Simulation summary

According to r2SCAN+D4, orthorhombic GaAl2Te3 (Cmc2_1) has a mass per unit volume of 4.42 g/cc and a formation energy with respect to competing phases of 2 meV/atom.
According to r2SCAN meta-GGA, monoclinic Er3Co2Ge4 (C2/m) has a PDOS(E_F) of erbium 5d orbitals per eV per atom of Er of 0.53, a PDOS(E_F) of cobalt 3d orbitals per eV per atom of Co of 0.76, a PDOS(E_F) of germanium 4s orbitals per eV per atom of Ge of 0.020 and a PDOS(E_F) of germanium 4p orbitals per eV per atom of Ge of 0.19.
At the r2SCAN meta-GGA level, monoclinic DyNi2B2 (C2/c) shows a B quadrupolar coupling constant C_Q (absolute value) of 0.816 MHz and a highest nuclear quadrupole resonance frequency of boron of 0.430 MHz.
According to r2SCAN+U, tetragonal RbK2Ni2F7 (I4/mmm) has an E_above_hull of 4 meV/atom and a mass per unit volume of 3.97 g/cc.